First-principles data

Task: estimate the WC result for SrPS4 [P-1].
Answer: conventional cell volume 292.3 Å³ and number of atoms in the cell 12

Task: estimate the PET-OMAD-S (machine-learned potential) result for BeHg4Te5 [Cm].
Answer: conventional cell volume 641.2 Å³ and number of atoms in the cell 20